{"formula": "ordered Sr₀.₅Ba₀.₅TiO₃", "sg": "P4/mmm, No. 123", "xc": "PET-OMAD-S+D3(BJ) (machine-learned potential)", "volume of the conventional unit cell [Å³]": 119.1, "number of atoms in the cell": 10}
{"formula": "Sc3Au2CuZn3", "sg": "P-62m", "xc": "PBEsol", "volume of the conventional unit cell (9 atoms) [Å³]": 153.3}
{"formula": "WCl₃", "sg": "R3̄c, No. 167", "xc": "r2SCAN+U", "volume of the conventional unit cell (hexagonal axes) [Å³]": 548.9, "number of formula units Z": 6}
{"formula": "Rb₂UAs₂Se₆", "sg": "C2/m, No. 12", "xc": "r2SCAN+rVV10", "volume of the conventional unit cell [Å³]": 720.3, "number of atoms in the cell": 22}
{"formula": "Ta₂Zr₃CN₄", "sg": "I4/mmm, No. 139", "xc": "PET-MAD-S 1.6 (machine-learned potential)", "volume of the conventional unit cell (20 atoms) [Å³]": 234.5}
{"formula": "CAsON2S2F5", "sg": "P21/c", "xc": "r2SCAN+rVV10", "volume of the conventional unit cell (Z = 4) [Å³]": 661.9}
{"formula": "half-Heusler TiNiSi", "xc": "PET-OMat-S (machine-learned potential)", "volume of the conventional unit cell (Z = 4) [Å³]": 173.5}
{"formula": "Na₂Lu₄Si₈PN₁₇", "sg": "Cm, No. 8", "xc": "r²SCAN", "volume of the conventional unit cell [Å³]": 752.6, "number of atoms in the cell": 64}
{"formula": "KBaBi", "sg": "P6̄2m, No. 189", "xc": "HSE06", "volume of the conventional unit cell [Å³]": 386.3, "number of atoms in the cell": 9, "volume per atom [Å³]": 42.93}
{"formula": "Pt₃Pd", "sg": "Cmmm, No. 65", "xc": "PET-OMAD-S (machine-learned potential)", "volume of the conventional unit cell [Å³]": 118.7, "number of atoms in the cell": 8}
{"formula": "Ga7PSb6", "sg": "I-4m2", "xc": "LDA", "volume of the conventional unit cell (Z = 2) [Å³]": 742.9}
{"formula": "As₂SSe₂", "sg": "C2/m, No. 12", "xc": "HSE06+D3(BJ)", "volume of the conventional unit cell [Å³]": 207.6, "number of formula units Z": 2}
{"formula": "Ge₂Sb₂S₂Te₃", "sg": "Cm, No. 8", "xc": "rev-vdW-DF2", "volume of the conventional unit cell (Z = 2) [Å³]": 497.2, "volume per atom [Å³]": 27.62}
{"formula": "Ta₂PdS₆", "sg": "C2/m, No. 12", "xc": "rev-vdW-DF2", "volume of the conventional unit cell (Z = 2) [Å³]": 348.7, "volume per atom [Å³]": 19.37}
{"formula": "AlB5As6", "sg": "Amm2", "xc": "LDA", "volume of the conventional unit cell [Å³]": 443.9, "number of formula units Z": 2}
{"formula": "SnGe₂", "sg": "C2/m, No. 12", "xc": "r²SCAN", "volume of the conventional unit cell [Å³]": 641.9, "number of atoms in the cell": 24}